First-principles data

- amorphous hafnium aluminum zirconium silicon oxide (Hf0.46Al0.25Zr0.17Si0.12O1.875): r²SCAN (remark: a learned potential made the glass) dielectric constant κ (static) 15.861
- amorphous Ga-Sn-O (cation ratio Ga:Sn = 80:20): r²SCAN (remark: a learned potential made the glass) dielectric constant κ (static) 12.537
- amorphous lanthanum hafnium scandium oxide (La0.46Hf0.4Sc0.14O1.7): r²SCAN (remark: a learned potential made the glass) dielectric constant κ (static) 21.629
- amorphous Si60Ba29Zr11 oxynitride with 19% N: r²SCAN (remark: a learned potential made the glass) dielectric constant κ (static) 10.431
- amorphous Hf-Ti-Si-O (cation ratio Hf:Ti:Si = 58:33:9): r²SCAN (remark: a learned potential made the glass) dielectric constant κ (static) 20.213
- amorphous Si41H38N21 at 2.170 g/cm³: r²SCAN (remark: a learned potential made the glass) dielectric constant κ (static) 8.678
- amorphous AlHfMgSiON (21.1 at.% Al, 11.4 at.% Hf, 9.2 at.% Mg, 2.2 at.% Si, 32 at.% O and 24.1 at.% N): r²SCAN (remark: a learned potential made the glass) dielectric constant κ (static) 12.711
- amorphous Sn35Zn27Al20Ga18 oxide: r²SCAN (remark: a learned potential made the glass) dielectric constant κ (static) 12.1
- amorphous Ta-W-O (cation ratio Ta:W = 95:5): r²SCAN (remark: a learned potential made the glass) dielectric constant κ (static) 20.143
- amorphous titanium silicon lanthanum hafnium oxide (Ti0.6Si0.2La0.14Hf0.06O1.93): r²SCAN (remark: a learned potential made the glass) dielectric constant κ (static) 19.946
- amorphous aluminum tantalum oxide (Al0.53Ta0.47O1.97): r²SCAN (remark: a learned potential made the glass) dielectric constant κ (static) 12.031
- amorphous tin gallium zinc oxide (Sn0.4Ga0.33Zn0.27O1.565): r²SCAN (remark: a learned potential made the glass) dielectric constant κ (static) 12.698
- amorphous lanthanum lutetium aluminum hafnium oxide (La0.32Lu0.3Al0.2Hf0.18O1.59): r²SCAN (remark: a learned potential made the glass) dielectric constant κ (static) 17.867
- amorphous Nb-doped Ta2O5 (19 cation % Nb): r²SCAN (remark: a learned potential made the glass) dielectric constant κ (static) 20.405
- amorphous Si:H (36 at.% H, mass density 2.053 g cm⁻³): r²SCAN (remark: a learned potential made the glass) dielectric constant κ (static) 11.007